Simulation summary

At the GGA-PBEsol level, Co2ScSi2 (I4/mmm) shows a unit cell volume (10 atoms) of 132.4 Å³.
At the r2SCAN+D3(BJ) level, HfSe4Ta (P-6m2) shows a unit cell volume of 139.7 Å³ and a number of atoms in the cell of 6.
According to PET-OMat-S (machine-learned potential), MoN3Y (Ama2) has a unit cell volume (20 atoms) of 295.6 Å³.
According to r2SCAN+rVV10, CaCdK2Sb2 (Pmc2_1) has a unit cell volume of 376.2 Å³ and a number of formula units Z of 2.
According to r²SCAN, Sb2U (P4/nmm) has a unit cell volume of 167.9 Å³, a number of formula units Z of 2 and a volume per atom of 27.98 Å³.
According to r²SCAN, LaPt2ScZn (I-4m2) has a unit cell volume (Z = 2) of 208.4 Å³.
According to SOGGA11, MgTi2O4 (Cmcm) has a unit cell volume of 278.1 Å³ and a number of atoms in the cell of 28.
At the r²SCAN level, BS3Y (P2_1/c) shows a unit cell volume of 387.0 Å³ and a number of atoms in the cell of 20.
According to r2SCAN+D3, tetragonal O3PbTi has a unit cell volume of 63.65 Å³ and a number of formula units Z of 1.
At the PET-MAD-S 1.6 (machine-learned potential) level, C2GePb3 (P2_1) shows a unit cell volume of 272.7 Å³, a number of formula units Z of 2 and a volume per atom of 22.72 Å³.
According to PET-OMat-S (machine-learned potential), ErPt (Pnma) has a unit cell volume of 173.5 Å³ and a number of atoms in the cell of 8.
According to r2SCAN+rVV10, GeS3Se (Cmcm) has a unit cell volume of 1046 Å³ and a number of formula units Z of 8.
At the r²SCAN level, Hf4Sn2SiGeO16 (P-4m2) shows a unit cell volume of 289.0 Å³ and a number of formula units Z of 1.
At the GGA-PBEsol level, InCuO (Aem2) shows a unit cell volume of 395.9 Å³, a number of formula units Z of 8 and a volume per atom of 16.49 Å³.
According to SevenNet-l3i5 (machine-learned potential), CdO6Zn5 (P3m1) has a unit cell volume of 157.4 Å³, a number of atoms in the cell of 12 and a volume per atom of 13.12 Å³.
At the r²SCAN level, V3B4 (P-4m2) shows a unit cell volume (7 atoms) of 58.94 Å³.
At the r²SCAN level, MgSO4 (I-4) shows a unit cell volume of 203.6 Å³ and a number of atoms in the cell of 12.
At the r2SCAN+rVV10 level, AsInSe3 (Cmc2_1) shows a unit cell volume of 495.2 Å³, a number of atoms in the cell of 20 and a volume per atom of 24.76 Å³.
At the r²SCAN level, CoHf3Te2Ti3 (P-62m) shows a unit cell volume of 168.6 Å³, a number of formula units Z of 1 and a volume per atom of 18.73 Å³.
According to GGA-PBEsol, rock-salt NSc (Fm-3m) has a unit cell volume of 89.08 Å³ and a number of atoms in the cell of 8.
At the MS0 level, P4Ti (C2/c) shows a unit cell volume (Z = 4) of 343.9 Å³.
At the r²SCAN level, Ac3LaNi2Pd2 (Pmm2) shows a unit cell volume of 210.2 Å³ and a number of formula units Z of 1.
According to DFT-LDA, NaCl-type LaS has a unit cell volume of 191.8 Å³ and a number of formula units Z of 4.
At the PET-OMAD-S (machine-learned potential) level, Pb2SSe (P4/mmm) shows a unit cell volume of 108.4 Å³, a number of formula units Z of 1 and a volume per atom of 27.11 Å³.
According to SevenNet-0+D3(BJ) (machine-learned potential), Hf3ZrS8 (P-42m) has a unit cell volume of 239.0 Å³ and a number of atoms in the cell of 12.
At the r2SCAN+D3(BJ)-ATM level, Ag2GeIn2O6 (C2/m) shows a unit cell volume (22 atoms) of 316.4 Å³.
According to vdW-DF2, Cl2NbO (C2) has a unit cell volume (Z = 4) of 348.5 Å³.
At the r2SCAN+rVV10 level, HfO6Pb2Zr (P4/mmm) shows a unit cell volume (10 atoms) of 141.3 Å³.
At the r²SCAN level, O16Sr2Zr7 (R-3) shows a unit cell volume (hexagonal axes, Z = 3) of 957.0 Å³ and a volume per atom of 12.76 Å³.
According to r²SCAN, InPd2Sr (P6_3/mmc) has a unit cell volume (Z = 2) of 189.9 Å³.
According to r²SCAN, FrLiSeTeZn (C222_1) has a unit cell volume of 597.0 Å³, a number of formula units Z of 4 and a volume per atom of 29.85 Å³.
At the BEEF-vdW level, Ca3AgAu2PSb2 (Amm2) shows a unit cell volume (Z = 2) of 433.7 Å³ and a volume per atom of 24.09 Å³.